Calculated properties

At the GGA-PBEsol level, MgNb2Si2 (P4/mbm) shows a unit cell volume of 157.9 Å³, a number of atoms in the cell of 10 and a volume per atom of 15.79 Å³.
At the PET-OMat-S (machine-learned potential) level, Ni2HgSn (P-6m2) shows a cell volume (12 atoms) of 211.2 Å³.